Task: estimate the r²SCAN result for tetragonal intermetallic Ca2ScPd3 [P4/mmm, no. 123].
Answer: calculated energy gap 0.00 eV

Q: What does HSE06 give for orthorhombic calcium protactinium fluoride CaPa2F11 [Ibam, no. 72]?
A: The calculated energy gap is 0.15 eV.

Task: estimate the PBEsol result for Sr2GeO4 [Cmce] (on the lattice of Sr2SnO4).
Answer: calculated energy gap 1.92 eV

Q: What does r2SCAN+rVV10 give for Rh2Al3 [P-3m1] (on the lattice of Pt2Al3)?
A: The calculated energy gap is 0.00 eV.

Q: What does r²SCAN give for rhombohedral intermetallic ZrNi9In2 [R-3m, no. 166]?
A: The calculated energy gap is 0.00 eV.

Q: What does HSE06 give for tetragonal sodium iridium oxide Na4IrO4 [I4/m, no. 87]?
A: The calculated energy gap is 2.39 eV.

Task: estimate the r²SCAN result for trigonal palladium gold selenide Pd2AuSe3 [P-3m1, no. 164].
Answer: calculated energy gap 0.00 eV

Task: estimate the OFR2 result for Ti3TaIn2C2 [P3m1].
Answer: calculated energy gap 0.00 eV

Task: estimate the HSE06 result for monoclinic C12H12Cl2GaN [P21, no. 4].
Answer: calculated energy gap 3.92 eV

Task: estimate the HSE06 result for Cs3RbSe2 [Ibam].
Answer: calculated energy gap 2.60 eV

Q: What does N12-SX give for tetragonal AgAuZnGeSe4 [I-4, no. 82]?
A: The calculated energy gap is 0.62 eV.

Task: estimate the HSE06 result for rhombohedral potassium cobalt selenide KCoSe2 [R3m, no. 160].
Answer: calculated energy gap 1.48 eV

Q: What does TM give for monoclinic magnesium vanadium oxide MgV2O6 [C2/m, no. 12] ((010) in-plane biaxial strain of -2.4%)?
A: The calculated energy gap is 2.87 eV.

Experimentally, LaCuOS (P4/nmm) has a band gap of 3.1 eV (298 K).
Q: What does mBJ give for tetragonal LaCuOS [P4/nmm, no. 129] (r²SCAN-relaxed geometry)?
A: The calculated energy gap is 1.93 eV.

Task: estimate the HSE06 result for rhombohedral HfHTeCl [R3m, no. 160].
Answer: calculated energy gap 2.29 eV

Task: estimate the mBJ result for orthorhombic MgCdZnHgTe4 [Pmm2, no. 25] (+2% [010] uniaxial strain, lateral dimensions fixed).
Answer: calculated energy gap 1.43 eV